DFT results

Lu2Mo3O12 (space group C2/c) by r²SCAN → ΔE_hull 8 meV atom⁻¹, crystal binding energy relative to isolated atoms 6.20 eV/atom, density ρ 6.29 g cm⁻³
YZr3Pt4Sn3Sb (space group P-43m) by r²SCAN → enthalpy of formation -1.2 eV/atom
MgTa₂Pt₉ (space group P4/mmm) by r²SCAN → modulus of elasticity in shear 114 GPa, elastic modulus 296 GPa, Poisson's ratio σ 0.30, density ρ 19.1 g cm⁻³, bulk modulus 247 GPa, AU 0.18
Ca₃Au₃Zn₈ (space group Immm) by r²SCAN → unscreened plasma energy of the conduction electrons 4.79 eV, smallest principal Drude plasma energy ħω_p 4.48 eV, lowest plasmon frequency 10.88 eV, −Re(ε)/Im(ε) at a wavelength of 633 nm 0.84, percentage of solar radiation absorbed by an opaque slab 28 %, fraction of daylight transmitted by a 10-nm-thick film 28 %
UCoP₂ (space group P4/nmm), [001] axis strained by +3%, remaining dimensions unchanged by r²SCAN → calculated bandgap energy 0.0 eV
Mg₃ReH₇ (space group P6₃/mmc) by r²SCAN → average net Bader charge per Mg atom 1.67 e, average net Bader charge per Re atom -0.46 e, average net Bader charge per H atom -0.65 e
ScHf₂Pd₉ (space group P4/mmm) by r²SCAN → Fermi-level density of states g(EF) in the presence of SOC 0.13 per eV per atom
SrBe₃O₄ (space group P-62c) by r2SCANh → calculated bandgap energy 5.5 eV
YbAu₄ (space group I4/m) by r²SCAN → Fermi-level density of states g(EF) in the presence of SOC 1.65 per eV per atom
Ag₄MnCl₆F (space group F-43m) by r²SCAN → Curie point temperature 192 K, T_MFA 241 K, Curie-Weiss temperature θCW 241 K, magnon energy bandwidth 42 meV
KBa2USe5 (space group Immm) by r2SCAN+rVV10 → centre of gravity of the occupied U 5f states with respect to the top of the valence band -1.01 eV, 4p orbital population per Se atom (occupied states) 4.8, centre of gravity of the occupied Se 4p states with respect to the top of the valence band -1.79 eV
melt-quenched amorphous Si₀.₄N₀.₄O₀.₂, Fe at the Si position (Fe(Si)) by HSE06 (remark: this method missed its lab check in oxides; a learned potential made the glass; only 2 of 6 sites gave a value) → standard deviation of the vertical +1 → 0 trap level above the valence band edge, taken over sites 0.04 eV
CoPt₈ (space group I4/mmm) by GGA-PBEsol → current-weighted carrier mean free path ℓ (300 K) 8.9 nm, net majority-spin polarisation of the electric current 41 %
K₂ZnGeBr₆ (space group R3) by HSE06 → calculated bandgap energy 3.5 eV
Cs3K3Sb2 (space group R-3m) by GGA-PBEsol → V/N 54 A^3/atom
orthorhombic Ru₂Si₃, P at the Si position (P(Si)), 8d site (0.07, 0.21, 0.94) by r2SCAN with HSE06 band edges (remark: further charges may be stable) → (+/0) CTL above the VBM 1.09 eV, (+/0) CTL below the CBM 0.01 eV
CaFeSi2 (space group Cmcm), at 10 GPa by BEEF-vdW → net spin moment 0.0 Bohr magnetons per atom
GdNi₂P₂ (space group I4/mmm) by r²SCAN → Ni quadrupolar coupling constant CQ (absolute value) 5.24 MHz, highest ν_NQR(Ni) 2.62 MHz, electric field gradient Vzz at P 6.67 ×10²¹ V/m², EFG asymmetry parameter η at the P site 0.00
Nb(110)–1L-Sb₂Te₃ interface by r2SCAN+rVV10 with HSE06 band edges (remark: the sheet didn't stay whole; this method failed a lab check: a barrier's change between two contacts, against spectra) → Schottky barrier to the conduction band 0.0276 eV, Schottky barrier to the valence band 0.706 eV
Y₂CoPt₃Si₄ (space group P-4m2) by r2SCAN+rVV10 → enthalpy of formation -1.1 eV/atom
BaAgCrSe₃ (space group P2₁/m) by r²SCAN → vibrational free energy at 50 K 23 meV atom⁻¹, vibrational free energy at 100 K 17 meV atom⁻¹, vibrational free energy at 200 K -8 meV atom⁻¹, vibrational free energy at 298 K -45 meV atom⁻¹, vibrational free energy at 600 K -201 meV atom⁻¹, vibrational free energy at 1000 K -468 meV atom⁻¹
simple cubic P, pressure: 2.5 GPa by HSE06+D3(BJ) → calculated bandgap energy 0.0 eV; vs lab value: P (A17, Cmce) at ambient pressure: band gap = 0.3 eV
(100)-oriented Sr₂NF surface (space group Fd-3m), Sr termination above NF, from the bulk band edges by r²SCAN → surface ionization potential (IP) 2.6 eV
Cs₂PbCl₂At₂ (space group I4/mmm) by SCAN → V/N 45 A^3/atom